1. tetragonal Ta5GeB2 in I4/mcm: r²SCAN elastic constant (C11) 485 GPa, elastic constant (C12) 129 GPa, elastic constant (C13) 148 GPa, elastic constant (C33) 426 GPa, elastic constant (C44) 183 GPa, elastic constant (C66) 151 GPa
2. Sr2Cu2Zn3 in C2/m: r²SCAN elastic constant (C44) 43.8 GPa, elastic constant (C55) 21.7 GPa, elastic constant (C66) 18.1 GPa, elastic constant (C15) -9.5 GPa, elastic constant (C25) 5.3 GPa, elastic constant (C35) 9.0 GPa
3. monoclinic Na2C2O4N8·3H2O in C2: r²SCAN elastic constant (C46) -3.0 GPa
4. hexagonal MgMoN2 in P6_3/mmc: r²SCAN elastic constant (C11) 573 GPa, elastic constant (C12) 167 GPa, elastic constant (C13) 87.4 GPa, elastic constant (C33) 554 GPa, elastic constant (C44) 181 GPa
5. AgAlGeSe4 in I-4: r2SCAN+rVV10 and r2SCAN elastic constant (C11) 54.4 GPa, elastic constant (C12) 19.8 GPa, elastic constant (C13) 35.0 GPa, elastic constant (C33) 51.8 GPa, elastic constant (C44) 25.2 GPa, elastic constant (C66) 18.8 GPa
6. orthorhombic NaBa2Cu3O6 in Fmmm: r²SCAN elastic constant (C11) 128 GPa, elastic constant (C12) 45.0 GPa, elastic constant (C13) 71.0 GPa, elastic constant (C22) 167 GPa, elastic constant (C23) 41.1 GPa, elastic constant (C33) 122 GPa
7. orthorhombic Na3Y(CO3)3 in Ama2: r²SCAN elastic constant (C44) 32.8 GPa, elastic constant (C55) 30.1 GPa, elastic constant (C66) 30.6 GPa
8. triclinic AlPSe2S2 in P1: r2SCAN+rVV10 elastic constant (C11) 49.5 GPa, elastic constant (C12) 3.7 GPa, elastic constant (C13) 27.2 GPa, elastic constant (C22) 48.8 GPa, elastic constant (C23) 27.5 GPa, elastic constant (C33) 45.4 GPa
9. monoclinic Ca2WMoO6 in P2_1/c: r2SCAN+U elastic constant (C44) 72.7 GPa, elastic constant (C55) 61.5 GPa, elastic constant (C66) 105 GPa, elastic constant (C15) -1.9 GPa, elastic constant (C25) 8.2 GPa, elastic constant (C35) -7.6 GPa
10. hexagonal Zr4AlC2Sb in P-6m2: r²SCAN elastic constant (C11) 228 GPa, elastic constant (C12) 88.4 GPa, elastic constant (C13) 82.9 GPa, elastic constant (C33) 245 GPa, elastic constant (C44) 97.0 GPa
11. ScMg2Pt in Cmcm: r²SCAN elastic constant (C11) 105 GPa, elastic constant (C12) 84.7 GPa, elastic constant (C13) 61.3 GPa, elastic constant (C22) 109 GPa, elastic constant (C23) 52.8 GPa, elastic constant (C33) 111 GPa
12. YPS4 in P-1: r2SCAN+rVV10 elastic constant (C11) 73.5 GPa, elastic constant (C12) 12.1 GPa, elastic constant (C13) 15.2 GPa, elastic constant (C22) 63.5 GPa, elastic constant (C23) 8.5 GPa, elastic constant (C33) 23.9 GPa
13. C7H6N6O6 in P-1: r2SCAN+rVV10 elastic constant (C45) 1.3 GPa, elastic constant (C46) 1.1 GPa, elastic constant (C56) 1.8 GPa
14. La4CSe2S in P2/m: r2SCAN+rVV10 elastic constant (C44) 63.9 GPa, elastic constant (C55) 61.7 GPa, elastic constant (C66) 47.9 GPa, elastic constant (C15) -22.1 GPa, elastic constant (C25) 23.4 GPa, elastic constant (C35) -0.2 GPa
15. CsS2O4 in P21/c: r²SCAN elastic constant (C11) 28.7 GPa, elastic constant (C12) 8.8 GPa, elastic constant (C13) 9.5 GPa, elastic constant (C22) 20.9 GPa, elastic constant (C23) 5.4 GPa, elastic constant (C33) 26.2 GPa
16. triclinic MnMo2O8 in P-1: r2SCAN+U+rVV10 elastic constant (C45) -4.4 GPa, elastic constant (C46) 8.9 GPa, elastic constant (C56) -1.6 GPa